Computed values

r²SCAN gives Ca2Cu3ZnSn4 (P-4m2) a Drude plasma frequency of 5.01 eV, a r.m.s. Fermi speed of 8.01 ×10⁵ m/s, a ρ0λ product of 16.3 ×10⁻¹⁶ Ω m², a minimum plasma frequency of 3.94 eV, a maximum plasma frequency of 5.47 eV and a ρ × λ (best axis) of 13.8 ×10⁻¹⁶ Ω m².
r²SCAN gives Y2Mn4Zn3C3 (C2/c) a Drude plasma frequency of 1.55 eV, a r.m.s. Fermi speed of 1.90 ×10⁵ m/s, a ρ0λ product of 44.6 ×10⁻¹⁶ Ω m², a minimum plasma frequency of 1.23 eV, a maximum plasma frequency of 1.74 eV and a ρ × λ (best axis) of 35.7 ×10⁻¹⁶ Ω m².
r²SCAN predicts that Pd7InGa2 (I4/mmm) has a Drude plasma frequency of 4.52 eV, a r.m.s. Fermi speed of 7.48 ×10⁵ m/s, a ρ0λ product of 19.9 ×10⁻¹⁶ Ω m², a minimum plasma frequency of 4.18 eV, a maximum plasma frequency of 4.68 eV and a ρ × λ (best axis) of 19.8 ×10⁻¹⁶ Ω m².
r²SCAN gives ScHf2Ge2 (P4/mbm) a Drude plasma frequency of 2.55 eV, a r.m.s. Fermi speed of 2.91 ×10⁵ m/s, a ρ0λ product of 23.8 ×10⁻¹⁶ Ω m², a minimum plasma frequency of 2.38 eV, a maximum plasma frequency of 2.85 eV and a ρ × λ (best axis) of 19.1 ×10⁻¹⁶ Ω m².